DFT results

rhombohedral Sc-Rh-Ag-Ga compound Sc4RhAgGa2 [R-3m]
functional: r2SCAN meta-GGA
modulus of elasticity in shear: 35.5 GPa
Young's modulus: 95.3 GPa
Poisson's ratio σ: 0.34
crystallographic density Dx: 5.94 g/cc
modulus of hydrostatic compression: 100 GPa
universal anisotropy factor AU: 1.9

tetragonal Be2SnSiAs4 [I-4]
functional: r2SCAN + SOC
remark: The undoped crystal's own electrons and holes change the coefficient by 10 μV/K or more up to 10¹⁸ per cm³ at 900 K, and the second set's often at heavier doping and lower temperature too. Those values hang on the gap, and on giving electrons and holes the same relaxation time. r2SCAN usually makes a gap too narrow. HSE06 gives these bands a gap of 1.20 eV
number density of carriers of each sign without doping at 600 K: 4.6e+15 per cm³
number density of carriers of each sign without doping at 900 K: 1.7e+17 per cm³

L21 Ni2ZnGe
functional: r2SCAN meta-GGA
modulus of elasticity in shear: 42.3 GPa
Young's modulus: 117 GPa
Poisson's ratio σ: 0.39
crystallographic density Dx: 8.99 g/cc
modulus of hydrostatic compression: 177 GPa
universal anisotropy factor AU: 5.1

tetragonal K2PdAt4 [P4/mmm]
functional: r2SCAN + SOC
energy separation of the spin-split valence bands: 0.00 meV
spin-splitting parameter α of the valence band: 0.00 eV Å
conduction band spin-splitting energy: 0.00 meV
k-linear conduction-band spin-splitting coefficient: 0.00 eV Å

R-3m B6O(10-11) on Fm-3m GeTe(100)
functional: r2SCAN+rVV10
work of separation (WoS): 2.16 J/m²
minimum atom–atom distance between film and substrate: 1.97 Å
interfacial dipole energy: 1.19 eV

monoclinic copper palladium selenide Cu2PdSe3 [C2/m]
functional: r2SCAN meta-GGA
ΔHf: -0.19 eV per atom

ZB gallium(III) arsenide, complex of nitrogen on the arsenic site and interstitial lithium
functional: HSE06 hybrid DFT
pair binding energy (EF at the VBM, isolated defects minus complex): -0.22 eV
pair binding energy (EF at midgap, isolated defects minus complex): -0.22 eV
pair binding energy (neutral pair from neutral constituents, isolated defects minus complex): -0.22 eV

Li2TbSbSe4 [P2/m]
functional: r2SCAN meta-GGA
electron effective mass mn* (density of states): 0.58 m₀
electron effective density of states (Nc) at 300 K: 1.1e+19 per cm³
energy separation to the next conduction band: 0.60 eV
hole eff. mass: 0.32 m₀
m*_DOS,h: 0.40 m₀
effective density of states in the valence band at 300 K: 6.3e+18 per cm³